Computed values

| Formula | Symmetry | Functional | Result |
|---|---|---|---|
| orthorhombic MnVO₄ | Cmcm, #63 | r2SCAN+U | antiferromagnetic transition temperature 57 K; T_ord (mean field) 99 K; paramagnetic Curie temperature θ_p 41 K; magnon bandwidth W 23 meV; maximum spin-wave velocity 2.8 km/s; spin-wave velocity along the slowest direction 1.4 km/s |
| orthorhombic MnNi₄Ir | Cmmm, #65 | r2SCAN | Re ε_r at 633 nm wavelength -8.5; dielectric loss factor ε″ at 633 nm wavelength 30 |